Simulation summary

a photovoltaic cell's simulation (drift-diffusion, with HSE06's gap and AMSET on r2SCAN's bands) gives monoclinic ordered Hg₀.₂Zn₀.₈Se (C2) a PV cell efficiency (lamp illumination) of 27.5 %, a FF under lamp light of 78 %, a short-circuit current per unit incident power under lamp illumination of 449 mA/W and an open-circuit voltage (V_OC) under the lamp of 0.79 V. r2SCAN with spin–orbit coupling gives tetragonal Fe₂IrSi (P4mm) a magnetocrystalline anisotropy energy per unit volume of 2.14 MJ/m³, a magnetocrystalline energy of 0.32 meV per magnetic atom, a magnetic anisotropy field H_K of 4.4 T, a hardness parameter κ of 1.35, an upper limit of the energy product of 294 kJ/m³ and a spin part of the magnetisation of 1.22 T. DFT (r2SCAN) predicts that monoclinic Ag₃ZnIn₂ (C2/c) has a bulk modulus K of 76 GPa. r2SCAN+rVV10 gives F-43m BeTe(100) on I-42d ZnSiAs2(100), fit 4 a W_sep of 2.48 J/m^2 and a shortest interatomic distance across the interface of 2.22 Å. hybrid DFT (HSE06) gives monoclinic Na₂PSeS₂ (C2/m) a theoretical band-gap energy of 3.54 eV. r2SCAN+rVV10 predicts that monoclinic Tl₃Pb₂CeTe₆ (C2/m) has a mean Bader atomic volume of thallium of 30.4 Å³, a mean Bader atomic volume of lead of 27.6 Å³, a mean Bader atomic volume of cerium of 21.7 Å³ and a mean Bader atomic volume of tellurium of 41.3 Å³. vdW-DF2 predicts that cubic HoRh₂ (Fd3̄m) has an E_form of -0.79 eV atom⁻¹. DFT (r2SCAN) predicts that hexagonal La₇Pd₅In₆Ge₃ (P6̄) has an indium 5s occupation number per atom of 1.1, a mean energy of the filled indium 5s states measured from the Fermi level of -5.55 eV, an indium 5p occupation number per atom of 2.0, a mean energy of the filled indium 5p states measured from the Fermi level of -2.19 eV, a germanium 4s occupation number per atom of 1.3 and a mean energy of the filled germanium 4s states measured from the Fermi level of -8.47 eV. DFT-PBEsol predicts that trigonal Cs₂LiCrH₆ (P3̄m1) has a bulk modulus K of 17 GPa. DFT (r2SCAN) predicts that tetragonal Ca₂YCu₂ (P4/mbm) (remark: metallic, and in good metals electrons carry most of the heat) has a bulk-to-shear modulus ratio of 2.14, a v_l of 4.28 km/s, a transverse sound velocity of 2.29 km/s, an average acoustic velocity of 2.56 km/s, a Debye temperature θ_D of 261 K and a minimum lattice thermal conductivity κ_min of 0.58 W/m·K. sX-LDA predicts that normal spinel Mg₂SnO₄ has a theoretical band-gap energy of 3.52 eV. r2SCAN+rVV10 predicts that rhombohedral K₂GaNpCl₆ (R3) has a Np local moment of 3.68 μ_B. r2SCAN+rVV10 gives monoclinic Cs₆H₃ClF₂ (C2/m) a m_h* along b of 9.5 m_e, a hole mass 23° off [101] of 23 m_e and a hole mass 18° off [101̄] of 29 m_e. DFT (r2SCAN) gives ScPdSi (Pnma) an unscreened Drude plasma energy of 3.17 eV, a lowest unscreened intraband plasma energy over electric-field directions of 2.41 eV, a lowest volume plasmon energy E_p of 16.87 eV, a solar energy absorption of an opaque layer of 49 %, a daylight transmission at 10 nm thickness of 28 % and a hyperbolic window width of 0.00 eV. DFT (r2SCAN) gives hexagonal Fr₆Se₂IBr (P6̄m2) (remark: without LO-TO splitting) a highest-frequency Γ mode without LO–TO splitting of 140 cm⁻¹. phonons alone in PBEsol, at 300 K predicts that trigonal Sc₂TiN₃ (P3̄m1) has an electron mean free path λ (300 K) of 8.5 nm.